First-principles data

compound, symmetry, system, method, remark, result
OsAgF₆, No. 148, -, DFT (r2SCAN), -, energy offset ΔE to the next same-spin valence band 0.05 eV
NdCsS₂, No. 166, holes, hybrid DFT (HSE06), -, absolute Seebeck coefficient S(T = 300 K) at doping level N = 1e+18 cm⁻³ 578 uV/K; absolute Seebeck coefficient S(T = 300 K) at doping level N = 1e+19 cm⁻³ 382 uV/K; absolute Seebeck coefficient S(T = 300 K) at doping level N = 1e+20 cm⁻³ 197 uV/K; absolute Seebeck coefficient S(T = 300 K) at doping level N = 1e+21 cm⁻³ 90 uV/K
Pt₂B, No. 194, +0.75% biaxial strain in the (0001) plane, OFR2, -, mean atomic volume 12.8 Å^3/atom
SnMn₃N antiperovskite, -, "neutral N monovacancy, N-rich", DFT (r2SCAN), -, energy of formation with atoms fixed at their unrelaxed positions 2.09 eV; ΔM_net 0.0 μB
(0 1 1) B31 RhSi surface, -, "outermost layer Si, subsurface Rh", DFT (r2SCAN), -, work function φ 4.74 eV
zinc-blende ZnTe (110)/cubic Mg₂Sn (111) heterostructure, -, -, r2SCAN+rVV10 with HSE06 band edges, -, valence band offset (film relative to the substrate) -1.03 eV; conduction band offset (film relative to the substrate) 0.96 eV
ordered BaSe₀.₈S₀.₂, No. 71, holes, HSE06 + spin-orbit coupling, -, absolute Seebeck coefficient S(T = 600 K) at doping level N = 1e+18 cm⁻³ 651 uV/K; absolute Seebeck coefficient S(T = 600 K) at doping level N = 1e+19 cm⁻³ 453 uV/K; absolute Seebeck coefficient S(T = 600 K) at doping level N = 1e+20 cm⁻³ 263 uV/K; absolute Seebeck coefficient S(T = 600 K) at doping level N = 1e+21 cm⁻³ 115 uV/K
RuNdBa₂O₆, No. 12, -, hybrid DFT (HSE06), 4f levels left out, calculated band-gap energy 2.31 eV